Calculated properties

- Ba6 Ni1 Pt2 in C2/m: r2SCAN+rVV10 number of electrons in occupied 5p states per Ba atom 6.0, occupied Ba 5p band centre relative to EF -14.12 eV, number of electrons in occupied 3d states per Ni atom 9.2, occupied Ni 3d band centre relative to EF -1.32 eV, number of electrons in occupied 5d states per Pt atom 9.5, occupied Pt 5d band centre relative to EF -3.01 eV
- La6Ru2Zn in C2/m: r2SCAN meta-GGA number of electrons in occupied 5d states per La atom 2.3, occupied La 5d band centre relative to EF -1.47 eV, number of electrons in occupied 4f states per La atom 0.2, occupied La 4f band centre relative to EF -1.46 eV, number of electrons in occupied 4d states per Ru atom 7.3, occupied Ru 4d band centre relative to EF -2.12 eV
- Y6PdBr10 in P-1: r2SCAN+rVV10 number of electrons in occupied 4d states per Y atom 1.8, centroid of the occupied Y 4d PDOS (E_VBM = 0) -3.10 eV, number of electrons in occupied 4d states per Pd atom 8.9, centroid of the occupied Pd 4d PDOS (E_VBM = 0) -4.02 eV, number of electrons in occupied 4p states per Br atom 5.4, centroid of the occupied Br 4p PDOS (E_VBM = 0) -5.28 eV
- Ba1 Li1 Te2 in P4/nmm: r2SCAN+rVV10 number of electrons in occupied 5p states per Ba atom 6.0, occupied Ba 5p band centre relative to EF -14.47 eV, number of electrons in occupied 5s states per Te atom 1.9, occupied Te 5s band centre relative to EF -11.56 eV, number of electrons in occupied 5p states per Te atom 5.0, occupied Te 5p band centre relative to EF -3.22 eV
- Ca1 Sr3 Te4 in Cmmm: r2SCAN+rVV10 number of electrons in occupied 5s states per Te atom 1.8, centroid of the occupied Te 5s PDOS (E_VBM = 0) -9.81 eV, number of electrons in occupied 5p states per Te atom 5.4, centroid of the occupied Te 5p PDOS (E_VBM = 0) -1.38 eV
- Rh2GaP in P21/c: r2SCAN meta-GGA number of electrons in occupied 4d states per Rh atom 8.3, occupied Rh 4d band centre relative to EF -2.98 eV, number of electrons in occupied 4s states per Ga atom 1.2, occupied Ga 4s band centre relative to EF -6.48 eV, number of electrons in occupied 4p states per Ga atom 2.0, occupied Ga 4p band centre relative to EF -3.39 eV
- Ca2 Ga3 Ir1 in R-3m: r2SCAN meta-GGA number of electrons in occupied 5d states per Ir atom 8.3, occupied Ir 5d band centre relative to EF -2.53 eV, number of electrons in occupied 4s states per Ga atom 1.2, occupied Ga 4s band centre relative to EF -6.66 eV, number of electrons in occupied 4p states per Ga atom 2.6, occupied Ga 4p band centre relative to EF -3.04 eV
- Nb2O3 (niobium sesquioxide) in R-3: r2SCAN meta-GGA number of electrons in occupied 4d states per Nb atom 3.2, centroid of the occupied Nb 4d PDOS (E_VBM = 0) -4.48 eV, number of electrons in occupied 2p states per O atom 4.9, centroid of the occupied O 2p PDOS (E_VBM = 0) -6.43 eV
- Sr3Pt4Si2 in C2/m: r2SCAN meta-GGA number of electrons in occupied 5d states per Pt atom 9.2, occupied Pt 5d band centre relative to EF -3.44 eV, number of electrons in occupied 3p states per Si atom 3.1, occupied Si 3p band centre relative to EF -3.62 eV
- Ag3 Pd13 in Amm2: r2SCAN meta-GGA number of electrons in occupied 4d states per Pd atom 9.3, occupied Pd 4d band centre relative to EF -2.33 eV, number of electrons in occupied 4d states per Ag atom 9.8, occupied Ag 4d band centre relative to EF -4.19 eV
- N3 Y4 Zn1 in P6_3/mmc: r2SCAN meta-GGA number of electrons in occupied 4d states per Y atom 1.7, occupied Y 4d band centre relative to EF -2.88 eV, number of electrons in occupied 3d states per Zn atom 10, occupied Zn 3d band centre relative to EF -7.04 eV, number of electrons in occupied 2p states per N atom 4.2, occupied N 2p band centre relative to EF -3.41 eV
- K3Sr2TaO6 in C2/m: r2SCAN meta-GGA number of electrons in occupied 3p states per K atom 6.0, centroid of the occupied K 3p PDOS (E_VBM = 0) -12.42 eV, number of electrons in occupied 5d states per Ta atom 2.4, centroid of the occupied Ta 5d PDOS (E_VBM = 0) -2.62 eV, number of electrons in occupied 2p states per O atom 5.2, centroid of the occupied O 2p PDOS (E_VBM = 0) -1.25 eV